Compound	Symmetry	Theory	Result
PdMgF6	R-3, No. 148	DFT (r2SCAN)	4d orbital population per Pd atom (occupied states) 7.5; occupied Pd 4d band centre relative to the VBM -3.37 eV; 2p orbital population per F atom (occupied states) 5.6; occupied F 2p band centre relative to the VBM -2.70 eV
RuTa3	Pm-3n, No. 223	DFT (r2SCAN)	unscreened free-electron (Drude) plasma energy 4.51 eV; lowest plasmon frequency 23.66 eV; absorptance averaged over the solar spectrum in the opaque limit 36 %; fraction of daylight transmitted by a 10-nm-thick film 10 %; average interband dielectric loss factor ε″ over the 800–2500 nm band 48
Al2SnO7B2	R32, No. 155	r2SCAN shifted to the HSE06 gap	refractive index n (λ → ∞) 1.71; optical permittivity ε_opt 2.92; n at 589 nm 1.74; long-wavelength Δn 0.057; birefringence at 589 nm 0.067; reciprocal dispersive power 29
CoY	R-3m, No. 166	r2SCAN+rVV10	density of states at the Fermi energy 0.58 per eV per atom